rhombohedral WYRa₂O₆ (space group R3̄m) by r2SCAN+U -> me* 1.20 mₑ
hexagonal GaAgCu₆ (space group P6̄m2) by r2SCAN -> imaginary part of the dielectric constant due to interband transitions at 0.5 eV 58, imaginary part of the dielectric constant due to interband transitions at 0.75 eV 39, imaginary part of the dielectric constant due to interband transitions at 1 eV 30, imaginary part of the dielectric constant due to interband transitions at 1.25 eV 33, imaginary part of the dielectric constant due to interband transitions at 1.5 eV 24, imaginary part of the dielectric constant due to interband transitions at 2 eV 8.5
monoclinic NbInO₄ (space group C2/m) by HSE06+BSE -> Eb (lowest direct exciton) 1.030 eV, lowest dipole-allowed exciton energy 4.564 eV, n(589 nm) with excitonic effects 2.160
tetragonal TiZrO₄ (space group I4₁md), neutral oxygen monovacancy (V_O) (next to 2 Ti and 1 Zr), 36-atom supercell, referenced to the pure elements by vdW-DF-C09 (remark: doubtful: it includes the strain energy of another functional's geometry) -> E_f 6.3 eV
orthorhombic TiGaSr₂S₅ (space group Cmc2₁) by r2SCAN -> splitting between the top valence band and the next same-spin band 1.70 eV
tetragonal Zn₂Rh₄NiGe (space group P4/mmm) by r2SCAN -> Drude plasma energy ħΩ_p 4.05 eV, Fermi velocity vF (rms) 5.62 ×10⁵ m/s, bulk resistivity × electron mean free path 20.6 ×10⁻¹⁶ Ω m², smallest intraband plasma frequency 3.94 eV, maximum Drude plasma frequency 4.11 eV, resistivity–mean free path product along the best axis 19.2 ×10⁻¹⁶ Ω m²
cubic SnRhCoSc (space group F4̄3m) by r2SCAN -> wavelength at the reflectance minimum 610 nm, dip reflectivity R_dip 43 %
cubic SnRuCoTi (space group F4̄3m) by r2SCAN -> largest sphere-integrated spin magnetic moment 1.44 μB
monoclinic GdRbSeS (space group P2/m) by LC-ωPBE -> maximum local spin moment 6.992 μB
CaAl2Si2-type Cd₂BaAs₂, temperature: 300, bands: hse06, doping: 19 by r2SCAN's bands fitted to HSE06's (with spin-orbit coupling) -> band gap Eg used in the calculation (HSE06 including spin–orbit interaction, overlap counted as negative) 0.88 eV
monoclinic NbLaBa₂O₆ (space group C2/m), zirconium-on-lanthanum substitution (Zr_La), growth conditions giving the lowest defect formation energy by r2SCAN with HSE06 band edges (remark: further charges may be stable) -> midgap formation energy -1.44 eV
monoclinic AlTi₄Sb (space group C2/m) by r2SCAN -> titanium 3d density of states at the Fermi energy per eV per titanium atom 0.86, aluminum 3p density of states at the Fermi energy per eV per aluminum atom 0.22, antimony 5s density of states at the Fermi energy per eV per antimony atom 0.021, antimony 5p density of states at the Fermi energy per eV per antimony atom 0.077
C17H12BrCl4NO2 (space group P21) by r2SCAN+rVV10 -> average Bader charge of C 0.21 e, average Bader charge of H 0.08 e, average Bader charge of O -1.19 e, average Bader charge of N -1.30 e, average Bader charge of Br -0.04 e, average Bader charge of Cl -0.19 e
hexagonal Sr₃Ba₃Sb₂N₂ (space group P6₃/mmc), self-trapped hole (STH) by r2SCAN+rVV10 (remark: no self-trapped carrier was found) -> trapping energy E_trap 0.00 eV
tetragonal Ga₂MnBaGe (space group P4/mmm) by r2SCAN -> 400–700 nm absorption cross section per volume of a sphere in water in the small-particle limit 12 μm²/μm³, 700–1350 nm absorption cross section per volume of a sphere in water in the small-particle limit 4.1 μm²/μm³
YNiPb (space group P63/mmc) by rev-vdW-DF2 -> E_f -0.4 eV atom⁻¹
monoclinic C₅H₁₁NNiO₇S (space group P2₁) by r2SCAN+rVV10 -> C 2p electron count per atom (filled states) 2.4, occupied C 2p band center relative to the valence band maximum -6.19 eV, O 2p electron count per atom (filled states) 4.9, occupied O 2p band center relative to the valence band maximum -4.58 eV, S 3p electron count per atom (filled states) 4.0, occupied S 3p band center relative to the valence band maximum -2.33 eV
triclinic Bi₂BaF₁₂ (space group P1̄), nanosheet, 1 layer thick by r2SCAN+D3(BJ) -> theoretical band gap 3.8 eV
monoclinic TiCuNaTeSe₂ (space group P2₁/m) by r2SCAN -> Cu 3d electron count per atom (filled states) 9.7, DOS-weighted average of E − EF over occupied Cu 3d states -3.03 eV, Ti 3d electron count per atom (filled states) 2.7, DOS-weighted average of E − EF over occupied Ti 3d states -2.97 eV, Te 5s electron count per atom (filled states) 1.8, DOS-weighted average of E − EF over occupied Te 5s states -11.67 eV
tetragonal Ni₉Mn₂Ta (space group P4/mmm) by r2SCAN -> lightness in the CIE L*a*b* color space 82, a* coordinate in CIELAB color space 0.00, CIE b* -1, C* value in CIELAB color space 1
trigonal MoHfCN (space group P31m), bismuth-on-molybdenum substitution (Bi_Mo) (3-fold site), 1 in every 9 substituted by PBEsol -> substitution energy E_sub 2.3 eV
trigonal PdSrTeO₆ (space group P312), palladium interstitial (Pdᵢ) by r2SCAN, against HSE06's band edges -> donor depth below Ec 1.16 eV, acceptor transition level relative to the valence band maximum 3.13 eV, deepest defect level measured from the nearest band edge 1.59 eV
tetragonal AlGaAg₂S₄ (space group I4̄), chromium-on-gallium substitution (Cr_Ga) by r2SCAN with HSE06 band edges -> N_unpaired (q = +1) 2, N_unpaired (q = 0) 3, N_unpaired (q = -1) 4
rhombohedral Zn₇Mg₂Ca₃ (space group R3̄m) by r2SCAN -> spectral width of the hyperbolic regime 0.00 eV, mean imaginary dielectric constant ε₂ due to interband transitions at wavelengths of 800 to 2500 nm 42